Computed values

scattering in proportion to the density of states in r2SCAN run on Li3SbS4 [I-42m], temperature: 300, doping: 19 finished: thermopower at n = 10¹⁹ cm⁻³ and T = 300 K with a scattering rate proportional to the density of states = -307 uV/K, Seebeck coefficient α at nh = 10¹⁹ cm⁻³ and T = 300 K with relaxation time τ ∝ 1/DOS = 475 uV/K